Simulation summary

## monoclinic TaNS (C2/m)
r2SCAN meta-GGA results
min. optical phonon freq. at Γ (imag. as negative): 25.90 cm^-1

## a-Si–P–O (29.9 at.% Si, 3 at.% P and 67.2 at.% O)
r2SCAN meta-GGA results
remark: a learned potential made the glass
ε(0): 3.861

## PdNi2B (Cmcm)
r2SCAN meta-GGA results
a-axis length: 2.953 Å
b-axis lattice constant: 8.326 Å
lattice parameter c: 6.681 Å
density ρ: 9.487 g/cm3
average distance from each atom to its closest neighbor: 2.087 Å
minimum interatomic distance: 2.029 Å

## orthorhombic Al2Ga2PAs3 (Fmm2)
PET-OMat-S (machine-learned potential) results
ΔEf: -0.4 eV atom⁻¹

## tetragonal CdTl2GeSe4 (I-42m)
HSE06 hybrid DFT results
theoretical energy band gap: 1.3 eV
measured: band gap 1.71 eV (tetragonal)

## tetragonal Cr2V (I4/mmm)
PET-OMat-S (machine-learned potential) results
V/N: 12 Å3/atom

## tetragonal NbLi3O4 (I4/mmm)
vdW-DF2 results
ΔEf: -2.7 eV atom⁻¹

## tetragonal CuPt14Ta (P4/mmm)
r2SCAN meta-GGA results
ratio of absorption cross-section to particle volume for a small sphere suspended in water at wavelengths of 400 to 700 nm: 11 μm²/μm³
ratio of absorption cross-section to particle volume for a small sphere suspended in water at wavelengths of 700 to 1350 nm: 3.0 μm²/μm³

## triclinic LiNa3H4S4 (P1), lattice fixed to that of Na3LiH4Se4
DFT (PBEsol) results
average distance from each atom to its closest neighbor: 1.831 Å
average first-shell bond length around the S site: 1.361 Å

## ZrTiRh2Sb2 (Pm)
r2SCAN shifted to the HSE06 gap results
theoretical E_onset − Eg: 0.56 eV
lowest photon energy with direct absorption coefficient α_dir ≥ 10 μm⁻¹: 2.36 eV
coefficient of direct absorption for 589 nm light: 1.7 per μm
ideal solar cell efficiency η (thickness L = 0.5 μm, direct absorption): 16.0 %

## tetragonal GaNbRh2 (I4/mmm)
r2SCAN meta-GGA results
occupation n_4p per Ga atom: 2.3
normalized first moment of the occupied Ga 4p projected density of states about EF: -3.94 eV

## La6GeSb2Te3 (C2/m)
r2SCAN+rVV10 results
D(EF) with spin-orbit interaction: 0.38 per eV per atom

## orthorhombic Ga2PdTm (Cmcm), (110) slab, Tm termination above Pd
r2SCAN meta-GGA results
directionally averaged tensile surface stress: 1.1 N/m

## rhombohedral Sr4Hf3SiB8O24 (R-3)
G0W0@r2SCAN results
theoretical G₀W₀ gap: 8.10 eV

## tetragonal Li6Si2O7 (P-421m)
r2SCAN meta-GGA results
no: 1.599
refractive index for polarisation parallel to the c-axis: 1.606

## C24H14 (P21/c)
r2SCAN+rVV10 results
density of states effective mass for electrons: 4.0 m_0
effective density of states in the conduction band at 300 K: 2e+20 cm⁻³
CB1–CB2 separation: 0.00 eV
mh: 4.8 m_0
effective hole mass for density of states calculations: 8.9 m_0
effective density of states for holes at T = 300 K: 6.6e+20 cm⁻³

## rhombohedral MgTi2P3O12 (R-3c)
HSE06 hybrid DFT results
theoretical energy band gap: 0.5 eV

## Nb6AuIn (Pm-3)
r2SCAN meta-GGA results
4d-projected local density of states at the Fermi level per eV per niobium atom: 1.69
5d-projected local density of states at the Fermi level per eV per gold atom: 0.39
5s-projected local density of states at the Fermi level per eV per indium atom: 0.052
5p-projected local density of states at the Fermi level per eV per indium atom: 0.34

## trigonal Pt2NbSSe5 (P3m1)
r2SCAN+rVV10 results
theoretical energy band gap: 0.0 eV

## monoclinic CdCu2GeSe3S (Cm)
r2SCAN meta-GGA results
average on-site IFC (Cu): 61 N/m
average on-site IFC (Cd): 84 N/m
average on-site IFC (Ge): 195 N/m
average on-site IFC (Se): 132 N/m
average on-site IFC (S): 144 N/m

## orthorhombic BaSi2O5 (Pnma)
r2SCAN meta-GGA results
stiffness coefficient c11: 106 GPa
stiffness coefficient c12: 36.3 GPa
stiffness coefficient c13: 39.8 GPa
stiffness coefficient c22: 144 GPa
stiffness coefficient c23: 20.9 GPa
stiffness coefficient c33: 86.3 GPa

## monoclinic TiMgNaCl6 (C2/c)
r2SCAN+U results
occupation n_3d per Ti atom: 2.4
DOS-weighted average of E − E_VBM over occupied Ti 3d states: -2.56 eV
occupation n_3p per Cl atom: 5.6
DOS-weighted average of E − E_VBM over occupied Cl 3p states: -3.09 eV

## monoclinic Bi6TiO16P2 (C2)
r2SCAN meta-GGA results
remark: signs depend on the cell's orientation
electro-optic tensor element r22: -5.89 pm/V
electro-optic tensor element r32: -5.09 pm/V
electro-optic tensor element r43: -4.34 pm/V
electro-optic tensor element r61: -3.78 pm/V
electro-optic tensor element r12: -2.41 pm/V
electro-optic tensor element r63: 2.03 pm/V

## hexagonal ReB3 (P-6m2)
r2SCAN, with independent particles results
k_film(193 nm): 1.67
refractive index n of the film at 193 nm: 2.26
absorber thickness for OD = 3 at λ = 193 nm: 62 nm